First-principles data

Calculations on Ni2MnGa (I4/mmm) with r²SCAN+rVV10 yield a unit cell volume of 94.80 Å³ and a number of atoms in the cell of 8.
With PET-OMat-S (machine-learned potential), we obtain for CoAu2In2 (P3m1) a unit cell volume (5 atoms) of 98.22 Å³ and a volume per atom of 19.64 Å³.
Calculations on BeZnSe2 (Cm) with PBEsol yield a cell volume (16 atoms) of 311.1 Å³ and a volume per atom of 19.45 Å³.
With PBE+D3(BJ), we obtain for W4SSe7 (P3m1) a unit cell volume (12 atoms) of 236.3 Å³.